DFT results

* Rb2S2 in P-62m, Br-on-S substitution, 4h site at (1/3, 2/3, 0.18), under growth conditions most favorable to the defect: r2SCAN+rVV10 with HSE06 band edges defect formation energy ΔH_D,q (q = +1, E_F = E_V) 0.25 eV, defect formation energy ΔH_D,q (q = 0, E_F = E_V) 0.86 eV, defect formation energy ΔH_D,q (q = -1, E_F = E_V) 2.02 eV
* Mg2GaSbN4 in Pmn21, Mg on the Ga site, Δμ from equilibrium with the host's decomposition products: r2SCAN with HSE06 band edges (remark: further charges may be stable) defect formation energy ΔH_D,q (q = 0, E_F = E_V) 1.43 eV, defect formation energy ΔH_D,q (q = -1, E_F = E_V) 2.15 eV
* wurtzite InAs in P63mc, As vacancy, in the growth that favours it most: r2SCAN+rVV10 with HSE06 band edges defect formation energy ΔH_D,q (q = +3, E_F = E_V) 1.97 eV, defect formation energy ΔH_D,q (q = +2, E_F = E_V) 2.13 eV, defect formation energy ΔH_D,q (q = +1, E_F = E_V) 1.57 eV, defect formation energy ΔH_D,q (q = 0, E_F = E_V) 2.04 eV, defect formation energy ΔH_D,q (q = -1, E_F = E_V) 2.64 eV
* La3ZnGaSe7 in P63, La on the Ga site, Δμ at the growth limit of lowest defect ΔH_f: r2SCAN+rVV10 with HSE06 band edges defect formation energy ΔH_D,q (q = 0, E_F = E_V) 2.45 eV, defect formation energy ΔH_D,q (q = -1, E_F = E_V) 4.32 eV, defect formation energy ΔH_D,q (q = -2, E_F = E_V) 6.12 eV
* stannite CuZn2GaSe4 in I-42m, Ga on Zn's site, in the growth that favours it most: r2SCAN with HSE06 band edges defect formation energy ΔH_D,q (q = +1, E_F = E_V) -0.67 eV, defect formation energy ΔH_D,q (q = 0, E_F = E_V) 1.11 eV, defect formation energy ΔH_D,q (q = -1, E_F = E_V) 3.26 eV
* Ag2In2TeSe3 in C2, Te monovacancy, Δμ at the growth limit of lowest defect ΔH_f: r2SCAN+rVV10 with HSE06 band edges (remark: further charges may be stable) defect formation energy ΔH_D,q (q = +2, E_F = E_V) 1.41 eV, defect formation energy ΔH_D,q (q = 0, E_F = E_V) 1.71 eV, defect formation energy ΔH_D,q (q = -1, E_F = E_V) 2.60 eV, defect formation energy ΔH_D,q (q = -2, E_F = E_V) 3.80 eV
* Cu2CdGeTeS3 in Cm, N-on-S substitution, Wyckoff position 2a at (0.88, 0, 0.73), chemical potentials most favourable to the defect: r2SCAN with HSE06 band edges defect formation energy ΔH_D,q (q = 0, E_F = E_V) 2.29 eV, defect formation energy ΔH_D,q (q = -1, E_F = E_V) 3.18 eV
* BaBiSbO6 in P-31c, Co-on-Bi substitution, Δμ from equilibrium with the host's decomposition products: r2SCAN with HSE06 band edges (remark: further charges may be stable) defect formation energy ΔH_D,q (q = +2, E_F = E_V) 0.60 eV, defect formation energy ΔH_D,q (q = +1, E_F = E_V) 0.26 eV, defect formation energy ΔH_D,q (q = 0, E_F = E_V) 1.41 eV, defect formation energy ΔH_D,q (q = -1, E_F = E_V) 3.71 eV, defect formation energy ΔH_D,q (q = -2, E_F = E_V) 7.33 eV, defect formation energy ΔH_D,q (q = -3, E_F = E_V) 10.99 eV